| crystal | space group | method | result |
|---|---|---|---|
| lanthanum manganese carbide (La11Mn3C18) | No. 148 | r2SCAN shifted to the HSE06 gap | ordinary refractive index at 589 nm 4.81; real part of the refractive index for E ∥ c at 589 nm 3.67 |
| radium lanthanum fluoride (RaLaF5) | No. 15 | HSE06 | calculated direct band gap 8.97 eV; calculated E_g^SOC 8.85 eV; calculated direct gap E_g,dir with spin-orbit coupling included 8.85 eV |
| manganese germanide (Mn3Ge) | No. 59 | r2SCAN | Mn a-axis RMS displacement at 298 K 0.079 Å; root mean square displacement (RMSD) of Mn along the crystallographic b axis at 298 K 0.084 Å; r.m.s. amplitude of thermal vibration of Mn along the c-axis at T = 298 K 0.083 Å; Ge a-axis RMS displacement at 298 K 0.076 Å; root mean square displacement (RMSD) of Ge along the crystallographic b axis at 298 K 0.076 Å; r.m.s. amplitude of thermal vibration of Ge along the c-axis at T = 298 K 0.076 Å |
| intermetallic Mg14CuBi | No. 187 | r2SCAN | partial DOS of Cu 3d states at E_F per eV and Cu atom 0.076; partial DOS of Bi 6s states at E_F per eV and Bi atom 0.013; partial DOS of Bi 6p states at E_F per eV and Bi atom 0.46 |